Computed values

Within r²SCAN, ScFe2Si2 [Pbcm, #57] is found to have a unit cell volume of 263.2 Å³ and a number of atoms in the cell of 20. Within SCAN, scheelite hafnium germanate is found to have a unit cell volume (24 atoms) of 246.2 Å³ and a volume per atom of 10.26 Å³. BaAu2Sn [R-3m] was studied in r²SCAN, where its unit cell volume (hexagonal axes) equals 335.0 Å³ and its number of atoms in the cell equals 12. Ni3P2S8 [P-3m1, #164] was studied in r²SCAN+rVV10, where its unit cell volume (Z = 1) equals 270.1 Å³ and its volume per atom equals 20.78 Å³. cadmium germanium arsenide [Amm2, #38] was studied in GGA-PBEsol, where its unit cell volume (32 atoms) equals 818.9 Å³. tetragonal zirconium dihydride was studied in LAK, where its unit cell volume equals 56.74 Å³ and its number of formula units Z equals 2. Within r²SCAN, Mo2Rh3Pt3 [Pm, #6] is found to have a unit cell volume (Z = 1) of 116.9 Å³. Within PBE+D3(BJ), BiSbSeTe2 [R3m] is found to have a unit cell volume (hexagonal axes) of 460.6 Å³, a number of formula units Z of 3 and a volume per atom of 30.71 Å³. Within MACE-MPA-0 (machine-learned potential), Cd2MgO3 [Cmc21, #36] is found to have a unit cell volume (Z = 4) of 365.2 Å³. Ti6HfAl [P-6m2, #187] was studied in GGA-PBEsol, where its unit cell volume equals 137.4 Å³, its number of atoms in the cell equals 8 and its volume per atom equals 17.18 Å³. Zn2CuGaSe4 [Pmm2, #25] was studied in LDA, where its unit cell volume equals 176.9 Å³, its number of atoms in the cell equals 8 and its volume per atom equals 22.11 Å³. Ti3Ir2AuGa2Al [Amm2, #38] was studied in GGA-PBEsol, where its unit cell volume (Z = 2) equals 273.3 Å³. BaInAlTe4 [P4/nbm, #125] was studied in PET-MAD-S 1.6+D3(BJ) (machine-learned potential), where its unit cell volume equals 516.3 Å³ and its number of atoms in the cell equals 14. Within r²SCAN+rVV10, LiTlTe [P4/nmm, #129] is found to have a unit cell volume of 168.9 Å³ and a number of formula units Z of 2. Within PET-OMat-S (machine-learned potential), VNbO4 [P-4m2, #115] is found to have a unit cell volume (6 atoms) of 62.71 Å³ and a volume per atom of 10.45 Å³. Within MACE-MPA-0+D3(BJ) (machine-learned potential), Hg2ZnS2Se [P3m1, #156] is found to have a unit cell volume (6 atoms) of 149.3 Å³. Within HSE06, CoV3P4 [Pm, #6] is found to have a unit cell volume (Z = 1) of 100.2 Å³. Within PET-MAD-S 1.6 (machine-learned potential), PbTiO2Te [P4/mmm, #123] is found to have a unit cell volume (Z = 1) of 92.73 Å³. Within GGA-PBEsol, Sc4IrCoFe2 [R-3m, #166] is found to have a unit cell volume (hexagonal axes, 24 atoms) of 357.5 Å³. Fr2CuAgTiSe4 [C222, #21] was studied in TM, where its unit cell volume equals 520.8 Å³, its number of formula units Z equals 2 and its volume per atom equals 28.93 Å³. Within GGA-PBEsol, SrV2PdO8 [P-3, #147] is found to have a unit cell volume (Z = 1) of 159.6 Å³ and a volume per atom of 13.30 Å³. Cr4GeC2As [P-6m2, #187] was studied in r²SCAN, where its unit cell volume (Z = 1) equals 95.52 Å³. Within r²SCAN, CsTa9W4GaBi4 [Pmmm, #47] is found to have a unit cell volume of 434.2 Å³ and a number of formula units Z of 1. Within r²SCAN, Zr3In2N2 [P63/mmc] is found to have a unit cell volume of 232.8 Å³ and a number of formula units Z of 2. K2PtC2 [P-3m1, #164] was studied in r²SCAN, where its unit cell volume equals 118.6 Å³ and its number of atoms in the cell equals 5. Ca4FeSn8 [Pmm2, #25] was studied in r²SCAN, where its unit cell volume (13 atoms) equals 345.8 Å³. SrRhH6 [R-3m, #166] was studied in GGA-PBEsol, where its unit cell volume (hexagonal axes, Z = 3) equals 233.3 Å³. CoTiN [P4/nmm] was studied in r²SCAN, where its unit cell volume equals 61.14 Å³ and its number of formula units Z equals 2. Pb2V3O9 [Cc, #9] was studied in r²SCAN+U, where its unit cell volume equals 766.1 Å³ and its number of atoms in the cell equals 56. Within r²SCAN+rVV10, CuAl2SbO6 [Pnnm] is found to have a unit cell volume (Z = 2) of 202.4 Å³. Within LAK, palladium iodate [Pbca, #61] is found to have a unit cell volume (Z = 4) of 564.8 Å³. ZnHf(BO3)2 [P-31c, #163] was studied in GGA-PBE, where its unit cell volume (20 atoms) equals 205.6 Å³.